crystal, space group, functional, plasma frequency [eV], rms Fermi velocity [×10⁵ m/s], resistivity times mean free path [×10⁻¹⁶ Ω m²], lowest plasma frequency [eV], highest plasma frequency [eV], resistivity times mean free path along best axis [×10⁻¹⁶ Ω m²]
tetragonal MnNi3Zn2, P4/mmm, r²SCAN, 5.68, 6.47, 11.4, 5.63, 5.70, 10.8
tetragonal CaPdGa6, P4/mmm, r²SCAN, 6.01, 10.1, 14.2, 4.21, 6.72, 11.3
YAg2Si2, I4/mmm, r²SCAN, 4.46, 8.61, 21.7, 4.23, 4.57, 21.1
monoclinic Cu2NiSnS4, C2, r²SCAN, 0.98, 2.57, 145, 0.40, 1.43, 76.2
monoclinic MnSbSe4, C2/m, r2SCAN+rVV10, 2.12, 3.99, 48.5, 0.78, 2.97, 28.9
orthorhombic Y2CuGa3, Fmmm, r²SCAN, 4.14, 5.32, 16.3, 3.87, 4.56, 12.7
hexagonal Y10Ga3Te3, P-62m, r²SCAN, 1.63, 2.15, 44.0, 1.55, 1.77, 41.9
tetragonal Y2ScAu2, P4/mbm, r²SCAN, 2.53, 2.42, 20.7, 2.20, 3.08, 15.0
Fe2RhPt, P4/mmm, r²SCAN, 4.23, 4.05, 11.9, 3.20, 5.76, 6.62
hexagonal CaMg2Cu3, P63/mmc, r²SCAN, 5.42, 7.38, 13.0, 5.25, 5.51, 12.5
tetragonal Ba2MgIn7, P-4m2, r²SCAN, 3.69, 7.68, 29.4, 2.13, 4.26, 22.8
orthorhombic PuCoC2, Amm2, r²SCAN, 0.86, 1.14, 84.6, 0.54, 1.08, 54.1
V3Rh2Pd3, Immm, r²SCAN, 3.03, 2.57, 15.6, 2.12, 3.40, 12.7
Bi2ZrF11, Ibam, r²SCAN, 1.50, 2.41, 56.0, 0.31, 1.87, 34.7
tetragonal MnNiPtAl, I-4m2, r²SCAN, 6.44, 8.42, 10.2, 5.39, 8.14, 6.01
Ac3V2N6, I4/mmm, r²SCAN, 2.52, 3.90, 35.3, 0.45, 3.06, 24.1